Computed values

formula, symmetry, method, remark, result
CsGeBr3, Pnma, r2SCAN+rVV10+SOC, -, cell volume V 666.0 Å³; number of formula units Z 4
ScSbO4, P21212, DFT (r2SCAN), -, cell volume V 139.1 Å³; number of formula units Z 2
4Hb-TaSe2, P63/mmc, r2SCAN+rVV10, -, cell volume V 264.5 Å³; number of formula units Z 4
PdBa2O3, Immm, PET-MAD-S 1.6 (machine-learned potential), -, cell volume V (Z = 2) 210.0 Å³
Cu2Ni3Ca, P6/mmm, DFT (r2SCAN), -, cell volume V (Z = 1) 82.56 Å³
NiCo2Ru2, I4mm, PET-OMat-S (machine-learned potential), -, cell volume V 119.4 Å³; number of formula units Z 2
LTO NiLa2O4, -, PET-OMat-S (machine-learned potential), doubtful: it relaxed to a cell whose proportions differ from the given one's by over 8%, cell volume V (28 atoms) 390.2 Å³
rutile RuO2, -, GFN1-xTB (tight binding), -, cell volume V 63.36 Å³; number of atoms in the cell 6; volume per atom 10.56 Å³
CdPbSe2, I4/mcm, DFT (PBE), -, cell volume V (Z = 4) 414.8 Å³
Ru5Rh3, P2/m, DFT (r2SCAN), -, cell volume V (Z = 1) 109.1 Å³
Al2TaHf3, P-3m1, PET-OMAD-S (machine-learned potential), -, cell volume V (6 atoms) 112.2 Å³
InBAl2Sb4, Pm, PET-OMat-S+D3(BJ) (machine-learned potential), -, cell volume V (Z = 1) 218.4 Å³
MnICl, P3m1, r2SCAN+rVV10, -, cell volume V (Z = 1) 83.49 Å³; volume per atom 27.83 Å³
TlSbSiSe4, P21/m, r2SCAN+rVV10, -, cell volume V 387.4 Å³; number of formula units Z 2
YSc4N5, C2/m, DFT (LDA), -, cell volume V 230.3 Å³; number of formula units Z 2
PtNi2Ge4, R-3m, DFT (r2SCAN), -, "cell volume V (hexagonal axes, 21 atoms) 320.5 Å³"
Cd(OH)2, Cm, r2SCAN+D3, -, cell volume V (20 atoms) 196.4 Å³; volume per atom 9.820 Å³
Na3KC4N4, Fmm2, vdW-DF3-opt1, -, cell volume V (48 atoms) 807.7 Å³
Al3Sc2Y3O12, Ia-3d, DFT (r2SCAN), -, cell volume V 1877 Å³; number of atoms in the cell 160; volume per atom 11.73 Å³
triclinic WCuO4, -, r2SCAN+U, -, cell volume V (Z = 2) 133.7 Å³; volume per atom 11.14 Å³
PdCoTiZr, P4mm, PET-OMat-S (machine-learned potential), -, cell volume V 63.22 Å³; number of formula units Z 1
AsSeI, P21/c, r2SCAN+rVV10, -, cell volume V (Z = 4) 360.6 Å³
Ga2PAs, R-3m, DFT (PBEsol), -, cell volume V (hexagonal axes) 517.6 Å³; number of formula units Z 6
Ga4S4TeSe, Imm2, DFT (PBEsol), -, cell volume V 496.7 Å³; number of formula units Z 2
ZnTiGa2, P4/mmm, MS-B86bl, -, cell volume V 59.61 Å³; number of formula units Z 1
PdMg4Y, Cmcm, r2SCAN+rVV10, -, cell volume V 540.5 Å³; number of atoms in the cell 24
CdI2-type CoBr2, -, rev-vdW-DF2, -, cell volume V 70.86 Å³; number of atoms in the cell 3
Ge3Te4, R-3m, r2SCAN+rVV10, -, "cell volume V (hexagonal axes, 21 atoms) 572.2 Å³"
pyrite-type PdSb2, -, DFT (PBEsol), -, cell volume V (Z = 4) 269.8 Å³; volume per atom 22.48 Å³
Sn3Au4Ba2Ge, P-4m2, DFT (r2SCAN), -, cell volume V 255.5 Å³; number of formula units Z 1
Hf7Sb2As2, Imm2, DFT (r2SCAN), -, cell volume V 459.8 Å³; number of formula units Z 2; volume per atom 20.90 Å³
SrAc2S2H4, I4/mmm, DFT (PBEsol), -, cell volume V 330.6 Å³; number of atoms in the cell 18; volume per atom 18.37 Å³